[r2SCAN] Ga7InN8 (space group Cm) (remark: signs depend on the cell's orientation): ionic contribution to the Pockels coefficient r11 = 1.11 pm/V, ionic contribution to the Pockels coefficient r21 = -0.69 pm/V, ionic contribution to the Pockels coefficient r31 = -0.70 pm/V, ionic contribution to the Pockels coefficient r62 = -0.40 pm/V, ionic contribution to the Pockels coefficient r53 = -0.41 pm/V, ionic contribution to the Pockels coefficient r42 = -0.09 pm/V
[r2SCAN] Mg2GeSiN4 (space group Pmn21) (remark: signs depend on the cell's orientation): ionic contribution to the Pockels coefficient r33 = -1.08 pm/V, ionic contribution to the Pockels coefficient r13 = 0.75 pm/V, ionic contribution to the Pockels coefficient r51 = 0.55 pm/V, ionic contribution to the Pockels coefficient r23 = 0.73 pm/V, ionic contribution to the Pockels coefficient r42 = 0.43 pm/V
[r2SCAN] SnBeAsP (space group Cc) (remark: signs depend on the cell's orientation): ionic contribution to the Pockels coefficient r23 = 0.10 pm/V, ionic contribution to the Pockels coefficient r13 = -0.02 pm/V, ionic contribution to the Pockels coefficient r42 = -0.50 pm/V, ionic contribution to the Pockels coefficient r51 = 0.52 pm/V, ionic contribution to the Pockels coefficient r53 = 0.22 pm/V, ionic contribution to the Pockels coefficient r11 = 0.35 pm/V
[r2SCAN] WZr3N6 (space group Cmc21) (remark: signs depend on the cell's orientation): ionic contribution to the Pockels coefficient r23 = -2.20 pm/V, ionic contribution to the Pockels coefficient r33 = 1.93 pm/V, ionic contribution to the Pockels coefficient r42 = -0.63 pm/V, ionic contribution to the Pockels coefficient r13 = -0.60 pm/V, ionic contribution to the Pockels coefficient r51 = -0.35 pm/V